Simulation summary

With DFT (PBEsol), we obtain for triclinic Cu<sub>2</sub>GaAlOSe<sub>3</sub> (P1) a Hill shear modulus of 28.80 GPa, an isotropic Young's modulus in the Voigt–Reuss–Hill (VRH) scheme of 76.43 GPa, a ν<sub>H</sub> of 0.327, an aggregate compressional wave velocity V<sub>P</sub> of 4.542 km/s, a S-wave velocity of the polycrystalline material of 2.304 km/s and a Debye characteristic temperature from elastic data of 292.1 K.
With PET-OMAD-S (machine-learned potential), we obtain for monoclinic Mg<sub>2</sub>Hg<sub>4</sub>Se<sub>5</sub>S (Cm) a Hill shear modulus of 12.85 GPa, an isotropic Young's modulus in the Voigt–Reuss–Hill (VRH) scheme of 35.48 GPa, a maximum phonon frequency at Γ (simulation cell) of 331.9 cm⁻¹, an enthalpy of mixing ΔH<sub>mix</sub> from the Cmc21 end members MgHg<sub>2</sub>S<sub>3</sub> and MgHg<sub>2</sub>Se<sub>3</sub> of -4.213 meV/atom, a ν<sub>H</sub> of 0.381 and an aggregate compressional wave velocity V<sub>P</sub> of 3.202 km/s.